DFT results

- YInAlN3 (space group C2/m): DFT (PBEsol) static relative permittivity 38.8
- Co3Si (space group P6_3/mmc): DFT (PBE) magnetic moment 0.00 μB/atom